Calculated properties

Formula	Space group	Theory	Remark	Result
CrInF6	R-3, no. 148	r2SCAN+U	the magnetic order is undecided	net magnetic moment 3.00 μB/formula unit
PtCo3Fe4	P4/mmm, no. 123	GGA-PBEsol	another spin order may be lower	net magnetic moment per formula unit 16.83 μB
Mn4OF8	Cc, no. 9	r2SCAN+U	-	magnetic moment 0.00 μB/formula unit
Bi4Cu3La3	I-43d, no. 220	r²SCAN	-	total magnetic moment 0.00 μB/formula unit
WCrF6	R-3, no. 148	r²SCAN	-	magnetic moment 6.0 μB per formula unit
AlRu3Ti3NaTe	I-4m2, no. 119	GGA-PBEsol	-	net magnetic moment per formula unit 0.00 μB
UHfTa2C4	P63/mmc	GGA-PBE	-	total magnetic moment 0.75 μB/formula unit
strontium hydride bromide	P4/nmm, no. 129	r2SCAN+rVV10	-	magnetic moment 0.00 μB/formula unit
VCr2MnSe6	R-3, no. 148	r²SCAN	-	net magnetic moment 12.0 μB per formula unit
GaGe6As	I-42m, no. 121	r²SCAN	-	net magnetic moment 0.00 μB/formula unit
SnSr3N	Pm-3m, no. 221	r²SCAN	-	magnetic moment per formula unit 0.37 μB
Co3Si	Pm-3m, no. 221	SCAN	-	net magnetic moment 4.60 μB per formula unit